Calculated properties

When ordered AgGa2.5Al2.5 in C2/m, no. 12 is calculated with r²SCAN, the states at the Fermi level is 0.35 per eV per atom.
We ran r²SCAN on Au6Sn2Sb in C2/m, no. 12 and found that its elastic constant (C46) is 0.1 GPa.
We ran MEAM (force field) on V (vanadium) in Im-3m, no. 229 (under biaxial strain of -2% in the (111) plane) and found that its energy relative to the unstrained cell is 7.134 meV/atom and its mean in-plane stress, positive in tension is -4.154 GPa.
We ran r²SCAN+rVV10 on RbAg4Br7 in Immm, no. 71 and found that its states at the Fermi level per eV per atom of its element (Ag 4d) is 0.41 and its states at the Fermi level per eV per atom of its element (Br 4p) is 0.48.
When Zr3Si2 on Si(001), with segregated La is calculated with r²SCAN with HSE06 band edges (remark: this method failed its lab check), the electron barrier is 0.09 eV and the hole barrier is 1.03 eV.
When an Al_Hf center in Sr6CaHf(BO3)6 in R-3, no. 148 is calculated with r²SCAN with HSE06 band edges (remark: further charges may be stable), the emission width at 300 K (electron capture at charge 0) is 0.83 eV.
We ran r²SCAN on Ni3Ge2 in Cmcm, no. 63 and found that its permittivity at 633 nm (ε1) is -0.53 and its permittivity at 633 nm (ε2) is 20.
We ran GGA-PBEsol on Ti2MoMn3 in P4/mmm, no. 123 and found that its formation energy is -0.25 eV/atom.